formula, theory, M-CO stretch of atop CO [cm⁻¹]
+2%-strained Pt/Rh(111) at 100 °C, RPBE harmonic vibrations, 462